Simulation summary

When Zr2AuGa (Pmmm) is calculated with HSE06, the unit cell volume is 76.37 Å³ and the number of formula units Z is 1. When Zr2GeO6 (Pbcn) is calculated with r²SCAN, the unit cell volume is 385.9 Å³ and the number of atoms in the cell is 36. When 2H-AgAlO2 is calculated with PBE+D3, the unit cell volume (Z = 2) is 89.14 Å³ and the volume per atom is 11.14 Å³. We ran PBE on ordered Sn0.125Ge0.125Si0.75 (P-42m) and found that its unit cell volume (8 atoms) is 179.9 Å³ and its volume per atom is 22.49 Å³. When TiTa2Ru5Al2 (P4/mmm) is calculated with SOGGA, the unit cell volume (10 atoms) is 142.6 Å³. When Si is calculated with r²SCAN, the unit cell volume (8 atoms) is 161.4 Å³. We ran r²SCAN on In2Al3GaSb2As4 (C2) and found that its unit cell volume is 640.8 Å³ and its number of formula units Z is 2. When Cu3AsSe4 (I-42m) is calculated with PET-MAD-S 1.6 (machine-learned potential), the unit cell volume is 342.4 Å³ and the number of formula units Z is 2. We ran HSE06+D3(BJ) on InOCl (Pmmn) and found that its unit cell volume is 113.5 Å³ and its number of formula units Z is 2. We ran r²SCAN on Zr5SnSi2 (I4/mcm) and found that its unit cell volume (Z = 4) is 650.9 Å³. We ran r2SCAN+rVV10 on CuI2Cl4 (Iba2) and found that its unit cell volume is 814.5 Å³ and its number of formula units Z is 4. When Gd2LaNi4P4 (Immm) is calculated with PBE+U, the unit cell volume (22 atoms) is 362.1 Å³. When Mg2ZrCo (P4mm) is calculated with r²SCAN, the unit cell volume is 76.84 Å³ and the number of formula units Z is 1. We ran EAM (force field) on L12 PdCu3 (Pm-3m) and found that its unit cell volume (4 atoms) is 50.67 Å³. We ran r²SCAN on AgNi2Ga (P4/mmm) and found that its unit cell volume is 51.22 Å³ and its number of formula units Z is 1. When CaAl2Si2 (P-3m1) is calculated with PBE, the unit cell volume is 106.1 Å³ and the number of formula units Z is 1.